First-principles data

Task: estimate the DFT (PBEsol) result for rock-salt HfB (space group Fm-3m, No. 225).
Answer: mean density of states in a window of roughly ±0.2 eV centred on EF 0.539 states/eV per atom, mean magnitude of the group velocity on the Fermi surface 6.865 10⁵ m/s, arithmetic mean of the Voigt and Reuss shear moduli 92.09 GPa, isotropic Young's modulus in the Voigt–Reuss–Hill (VRH) scheme 236.5 GPa, C11 423.7 GPa and C12 61.72 GPa

Q: What does DFT (PBE) give for Cs2PbTe2 (space group Cmc21)?
A: The ρ_calc is 4.62 g/cm^3 and the atomization energy per atom is 2.66 eV/atom.

Q: What does PBEsol with the coupling to phonons give for ullmannite-type PdSbTe?
A: The electronic heat capacity coefficient γel is 4.00 mJ/(mol K²).

Q: What does DFT-LDA give for a free-standing 2D crystal of rhombohedral TiNiCdTe4 (space group R3m, No. 160) (thickness 1 layer)?
A: The cleavage energy Ecl is 0.29 J/m^2.

Task: estimate the r2SCAN meta-GGA result for the (111) surface plane of orthorhombic PdBaH (space group Cmcm, No. 63).
Answer: WF 2.28 eV

Task: estimate the r²SCAN+rVV10 result for rhombohedral Ga2O3 (space group R3m, No. 160) (remark: without LO-TO splitting).
Answer: highest-frequency Γ mode without LO–TO splitting 728 1/cm
Experiment gives Ga2O3 (β, C2/m) a highest zone-centre phonon of 772 cm⁻¹ (298 K, Ag(10), highest Raman-active mode).

Task: estimate the r²SCAN+rVV10 result for Rb2KAlAs2 (space group Ibam).
Answer: magnetic moment 0.00 μB per atom

Q: What does r2SCAN meta-GGA give for tetragonal Au2BaSi2 (space group I4/mmm, No. 139)?
A: The ρ_calc is 8.82 g/cm^3, the atomization energy per atom is 4.08 eV/atom and the total density of states (TDOS) at EF is 0.45 per eV per atom.